Calculated properties

r2SCAN gives InAl2P2Sb in P3m1, trigonal (remark: without LO-TO splitting) a highest-frequency Γ mode without LO–TO splitting of 414 cm^-1.